DFT (PBEsol) gives CeFeSi in P4/nmm a magnetic moment per formula unit of 0.12 μB. DFT (r2SCAN) gives UAs in Pm-3m a magnetic moment per formula unit of 3.0 μB. DFT (r2SCAN) predicts that MnFe3PtB4 in P42mc has a magnetic moment per formula unit of 0.00 μB. DFT (r2SCAN) gives Rb2LiScSb2 in P-4m2 a magnetic moment per formula unit of 0.00 μB. r2SCANh predicts that CsBa2Pd2Si15 in F-43m has a magnetic moment per formula unit of 0.00 μB. DFT (r2SCAN) predicts that CrAg3Te4 in P-43m (remark: another spin order may be lower) has a magnetic moment per formula unit of 1.16 μB. DFT (r2SCAN) predicts that Pd2HfGa in P63/mmc has a magnetic moment per formula unit of 0.00 μB. DFT (PBEsol) predicts that Rb2KAuSe2 in R3m has a magnetic moment per formula unit of 0.00 μB. BLYP gives BaScCoO6 in P312 (remark: another spin order may be lower) a magnetic moment per formula unit of 4.00 μB. DFT (PBEsol) gives Nb2FeNi9 in P4/mmm a magnetic moment per formula unit of 4.20 μB. DFT (PBE) predicts that La3GaBr3 in Pm-3m has a magnetic moment per formula unit of 0.00 μB. r2SCAN+U gives Ca12Co7ScO24 in C2 a magnetic moment per formula unit of 6.00 μB.